Calculated properties

Calculations on L21 Co2FeSi with r2SCAN meta-GGA yield an α_V/3 at 300 K of 8.1 ppm/K, a mean α_L (300–1000 K) of 8.8 ppm/K, a full-QHA average linear expansion coefficient α at 300 K of 8.4 ppm/K, an electronic contribution to the thermal expansion coefficient of -0.1 ppm/K, a mode-averaged Grüneisen parameter ⟨γ⟩ at T = 300 K of 1.61 and a (∂P/∂T)_V at 300 K of 5.4 MPa/K.